r2SCAN meta-GGA predicts that the Hf5Si3/diamond(111) metal-semiconductor junction has an interface energy of 3.49 J/m².
r2SCAN meta-GGA gives the Yb3Si5/CdS(0001) metal-semiconductor junction an interface energy of -1.09 J/m².
r2SCAN meta-GGA gives the TiTe/H-terminated diamond(110) metal-semiconductor junction an interface energy of -0.36 J/m².
r2SCAN meta-GGA predicts that the Ta2Ni/6H-SiC(000-1) metal-semiconductor junction has an interface energy of 1.77 J/m².
r2SCAN meta-GGA predicts that TiB on Si(110) has an interface energy of 1.28 J/m².
r2SCAN meta-GGA gives the Gd5Si3/ZnO(0001) metal-semiconductor junction an interface energy of -4.46 J/m².
r2SCAN meta-GGA predicts that the PdGe/Si(111) metal-semiconductor junction has an interface energy of 0.365 J/m².
r2SCAN meta-GGA predicts that the RhGe/InAlAs2(110) metal-semiconductor junction has an interface energy of 0.893 J/m².
r2SCAN meta-GGA gives the YPb3/diamond(110) metal-semiconductor junction an interface energy of 3.75 J/m².
r2SCAN meta-GGA gives the PdCoO2/6H-SiC(0001) metal-semiconductor junction an interface energy of -4.78 J/m².
r2SCAN meta-GGA gives the Li/Cd2SeTe(001) metal-semiconductor junction an interface energy of -3.95 J/m².
r2SCAN meta-GGA predicts that the Hf4CuSi4/GaAs(100) metal-semiconductor junction has an interface energy of 0.49 J/m².
r2SCAN meta-GGA predicts that the VIr3/InAlAs2(001) metal-semiconductor junction has an interface energy of 1.54 J/m².
r2SCAN meta-GGA predicts that the LaH2/Ge(100) metal-semiconductor junction has an interface energy of -0.18 J/m².
r2SCAN meta-GGA gives the CaSi/Si(110) metal-semiconductor junction, with Y segregated at the interface an interface energy of 0.08 J/m².
r2SCAN meta-GGA predicts that the Cu/InAs(110) metal-semiconductor junction has an interface energy of 1.02 J/m².